orthorhombic Ce$_{3}$Pd$_{4}$Si$_{4}$ [Immm] by r²SCAN => ΔE$_{hull}$ 0.0 meV atom⁻¹, cohesive energy 5.22 eV/atom, density of states at the Fermi level 0.90 per eV per atom, bare Sommerfeld coefficient 23.4 mJ/(mol K²), theoretical density 7.31 g/cc
Sc4Ni2RhAu [R-3m] by r²SCAN => ΔE$_{hull}$ 33 meV atom⁻¹, cohesive energy 4.97 eV/atom, density of states at the Fermi level 0.62 per eV per atom, bare Sommerfeld coefficient 11.60 mJ/(mol K²), theoretical density 7.33 g/cc, heat of formation with spin-orbit effects included -0.696 eV/atom
Sr3OsO6 [P-1] by r²SCAN => ΔE$_{hull}$ 30 meV atom⁻¹, cohesive energy 5.47 eV/atom, density of states at the Fermi level 0.20 per eV per atom, bare Sommerfeld coefficient 4.8 mJ/(mol K²), theoretical density 6.19 g/cc, heat of formation with spin-orbit effects included -2.426 eV/atom
rhombohedral MnAu$_{6}$Zn$_{12}$ [R$\bar{3}$] by r²SCAN => ΔE$_{hull}$ 29 meV atom⁻¹, cohesive energy 2.36 eV/atom, density of states at the Fermi level 0.26 per eV per atom, bare Sommerfeld coefficient 11.6 mJ/(mol K²), theoretical density 11.31 g/cc, heat of formation with spin-orbit effects included -0.189 eV/atom
Pd2Pt9Sb [P4/mmm] by r²SCAN => ΔE$_{hull}$ 52 meV atom⁻¹, cohesive energy 5.23 eV/atom, density of states at the Fermi level 1.27 per eV per atom, bare Sommerfeld coefficient 35.9 mJ/(mol K²), theoretical density 18.53 g/cc, heat of formation with spin-orbit effects included -0.063 eV/atom
tetragonal La$_{2}$IrPdAs$_{2}$O$_{2}$ [P$\bar{4}$m2] by r²SCAN => ΔE$_{hull}$ 29 meV atom⁻¹, cohesive energy 5.84 eV/atom, density of states at the Fermi level 0.44 per eV per atom, bare Sommerfeld coefficient 8.32 mJ/(mol K²), theoretical density 8.48 g/cc, heat of formation with spin-orbit effects included -2.028 eV/atom
tetragonal Fe$_{3}$CoRh$_{12}$ [P4/mmm] by r²SCAN => ΔE$_{hull}$ 24 meV atom⁻¹, cohesive energy 5.32 eV/atom, density of states at the Fermi level 0.79 per eV per atom, bare Sommerfeld coefficient 29.8 mJ/(mol K²), theoretical density 11.3 g/cc
triclinic TlAg$_{2}$TcBr$_{8}$ [P$\bar{1}$] by r2SCAN+rVV10 => ΔE$_{hull}$ 47 meV atom⁻¹, cohesive energy 2.80 eV/atom, density of states at the Fermi level 0.10 per eV per atom, bare Sommerfeld coefficient 2.9 mJ/(mol K²), theoretical density 5.65 g/cc, heat of formation with spin-orbit effects included -0.521 eV/atom
monoclinic Cs$_{2}$BaCu$_{3}$F$_{12}$ [C2/m] by r²SCAN => ΔE$_{hull}$ 6 meV atom⁻¹, cohesive energy 3.93 eV/atom, density of states at the Fermi level 0.20 per eV per atom, bare Sommerfeld coefficient 8.6 mJ/(mol K²), theoretical density 4.72 g/cc
Sr2Mg4Ge3Si [P-4m2] by r²SCAN => ΔE$_{hull}$ 58 meV atom⁻¹, cohesive energy 3.11 eV/atom, density of states at the Fermi level 0.24 per eV per atom, bare Sommerfeld coefficient 5.6 mJ/(mol K²), theoretical density 3.71 g/cc
Pd3Pt4Zn [C2/m] by r²SCAN => ΔE$_{hull}$ 19 meV atom⁻¹, cohesive energy 4.76 eV/atom, density of states at the Fermi level 1.19 per eV per atom, bare Sommerfeld coefficient 22.40 mJ/(mol K²), theoretical density 16.22 g/cc, heat of formation with spin-orbit effects included -0.196 eV/atom
orthorhombic Ta$_{14}$NbSn [Cmmm] by r²SCAN => ΔE$_{hull}$ 44 meV atom⁻¹, cohesive energy 7.58 eV/atom, density of states at the Fermi level 1.12 per eV per atom, bare Sommerfeld coefficient 42.1 mJ/(mol K²), theoretical density 15.65 g/cc, heat of formation with spin-orbit effects included -0.019 eV/atom
Mg3Zn9Ga2 [Immm] by r²SCAN => ΔE$_{hull}$ 72 meV atom⁻¹, cohesive energy 1.76 eV/atom, density of states at the Fermi level 0.25 per eV per atom, bare Sommerfeld coefficient 8.4 mJ/(mol K²), theoretical density 5.82 g/cc
monoclinic ZnMo$_{6}$Te$_{6}$ [C2] by r2SCAN+rVV10 => ΔE$_{hull}$ 9 meV atom⁻¹, cohesive energy 4.32 eV/atom, density of states at the Fermi level 0.06 per eV per atom, bare Sommerfeld coefficient 1.9 mJ/(mol K²), theoretical density 7.09 g/cc, heat of formation with spin-orbit effects included -0.261 eV/atom
tetragonal Ca$_{2}$ScInO [P4/mmm] by r²SCAN => ΔE$_{hull}$ 43 meV atom⁻¹, cohesive energy 4.23 eV/atom, density of states at the Fermi level 0.13 per eV per atom, bare Sommerfeld coefficient 1.55 mJ/(mol K²), theoretical density 4.09 g/cc
cubic VCoRhCu [F$\bar{4}$3m] by r²SCAN => ΔE$_{hull}$ 92 meV atom⁻¹, cohesive energy 4.81 eV/atom, density of states at the Fermi level 0.45 per eV per atom, bare Sommerfeld coefficient 4.20 mJ/(mol K²), theoretical density 9.37 g/cc
cubic BaRuGa3 [Pm-3m] by r²SCAN => ΔE$_{hull}$ 0.0 meV atom⁻¹, cohesive energy 3.90 eV/atom, density of states at the Fermi level 0.56 per eV per atom, bare Sommerfeld coefficient 6.60 mJ/(mol K²), theoretical density 6.58 g/cc
hexagonal MgHf$_{2}$Zr$_{6}$ [P$\bar{6}$m2] by r²SCAN => ΔE$_{hull}$ 99 meV atom⁻¹, cohesive energy 5.32 eV/atom, density of states at the Fermi level 0.98 per eV per atom, bare Sommerfeld coefficient 20.79 mJ/(mol K²), theoretical density 7.34 g/cc, heat of formation with spin-orbit effects included 0.072 eV/atom
hexagonal Mg$_{4}$Al$_{5}$ [P6$_{3}$/mmc] by r²SCAN => ΔE$_{hull}$ 88 meV atom⁻¹, cohesive energy 2.68 eV/atom, density of states at the Fermi level 0.41 per eV per atom, bare Sommerfeld coefficient 8.73 mJ/(mol K²), theoretical density 2.06 g/cc
orthorhombic SrCoAl$_{4}$ [Pmma] by r²SCAN => ΔE$_{hull}$ 26 meV atom⁻¹, cohesive energy 3.84 eV/atom, density of states at the Fermi level 0.36 per eV per atom, bare Sommerfeld coefficient 5.04 mJ/(mol K²), theoretical density 3.74 g/cc
monoclinic Sc$_{2}$Hf$_{2}$Zr$_{3}$ [C2/m] by r²SCAN => ΔE$_{hull}$ 72 meV atom⁻¹, cohesive energy 5.36 eV/atom, density of states at the Fermi level 0.92 per eV per atom, bare Sommerfeld coefficient 15.26 mJ/(mol K²), theoretical density 7.39 g/cc, heat of formation with spin-orbit effects included 0.049 eV/atom
orthorhombic AgAu$_{5}$Al$_{4}$ [Immm] by r²SCAN => ΔE$_{hull}$ 111 meV atom⁻¹, cohesive energy 3.67 eV/atom, density of states at the Fermi level 0.28 per eV per atom, bare Sommerfeld coefficient 6.7 mJ/(mol K²), theoretical density 11.35 g/cc, heat of formation with spin-orbit effects included -0.256 eV/atom
Y6AgGe2 [P-62m] by r²SCAN => ΔE$_{hull}$ 66 meV atom⁻¹, cohesive energy 4.49 eV/atom, density of states at the Fermi level 0.44 per eV per atom, bare Sommerfeld coefficient 9.36 mJ/(mol K²), theoretical density 5.48 g/cc
cubic Y$_{4}$MgAl$_{12}$ [Im$\bar{3}$m] by r²SCAN => ΔE$_{hull}$ 60 meV atom⁻¹, cohesive energy 3.99 eV/atom, density of states at the Fermi level 0.46 per eV per atom, bare Sommerfeld coefficient 18.4 mJ/(mol K²), theoretical density 3.45 g/cc
monoclinic K$_{3}$LiV$_{2}$F$_{9}$ [C2/m] by r2SCAN+U => ΔE$_{hull}$ 10 meV atom⁻¹, density of states at the Fermi level 0.16 per eV per atom, bare Sommerfeld coefficient 5.7 mJ/(mol K²), theoretical density 3.35 g/cc
tetragonal BaMg$_{6}$Si$_{2}$ [P4/mmm] by r²SCAN => ΔE$_{hull}$ 34 meV atom⁻¹, cohesive energy 2.61 eV/atom, density of states at the Fermi level 0.29 per eV per atom, bare Sommerfeld coefficient 6.12 mJ/(mol K²), theoretical density 2.67 g/cc
rhombohedral Li$_{4}$AmAs$_{2}$ [R$\bar{3}$m] by r²SCAN => ΔE$_{hull}$ 8 meV atom⁻¹, cohesive energy 2.98 eV/atom, density of states at the Fermi level 0.17 per eV per atom, bare Sommerfeld coefficient 2.80 mJ/(mol K²), theoretical density 5.46 g/cc, heat of formation with spin-orbit effects included -0.923 eV/atom
tetragonal Ni$_{4}$PdAlP [P4/mmm] by r²SCAN => ΔE$_{hull}$ 0.0 meV atom⁻¹, cohesive energy 4.81 eV/atom, density of states at the Fermi level 0.16 per eV per atom, bare Sommerfeld coefficient 2.59 mJ/(mol K²), theoretical density 7.97 g/cc
trigonal ordered YAuGe$_{0.5}$Si$_{0.5}$ [P3m1] by r²SCAN => ΔE$_{hull}$ 9 meV atom⁻¹, cohesive energy 4.85 eV/atom, density of states at the Fermi level 0.27 per eV per atom, bare Sommerfeld coefficient 1.92 mJ/(mol K²), theoretical density 8.97 g/cc, heat of formation with spin-orbit effects included -0.936 eV/atom
cubic La$_{2}$ZnSn [Fm$\bar{3}$m] by r²SCAN => ΔE$_{hull}$ 101 meV atom⁻¹, cohesive energy 3.75 eV/atom, density of states at the Fermi level 0.62 per eV per atom, bare Sommerfeld coefficient 5.84 mJ/(mol K²), theoretical density 6.63 g/cc, heat of formation with spin-orbit effects included -0.599 eV/atom
monoclinic Ba$_{2}$AgAu$_{2}$ [C2/m] by r²SCAN => ΔE$_{hull}$ 14 meV atom⁻¹, cohesive energy 3.41 eV/atom, density of states at the Fermi level 0.50 per eV per atom, bare Sommerfeld coefficient 5.95 mJ/(mol K²), theoretical density 8.30 g/cc, heat of formation with spin-orbit effects included -0.642 eV/atom
rhombohedral DyCo12B6 [R-3m] by r²SCAN => ΔE$_{hull}$ 23 meV atom⁻¹, density of states at the Fermi level 0.58 per eV per atom, bare Sommerfeld coefficient 26.0 mJ/(mol K²), theoretical density 8.39 g/cc, net non-4f magnetic moment 9.56 μB per formula unit